According to HSE06, AgNO3 (R3m) has a calculated band gap of 3.49 eV.
According to r2SCANh, Ag2CdGeS2Se2 (Fmm2) has a calculated band gap of 1.13 eV.